DFT results

DFT (r2SCAN) gives RaAl3 in Cmcm a magnetic moment of 0.00 μB per formula unit. DFT (r2SCAN) gives BaSi2O5 in C2/c a total magnetic moment of 0.00 μB/formula unit.